At the r²SCAN level, CuAl5S8 (F-43m) shows a net moment of 0.00 μB/formula unit.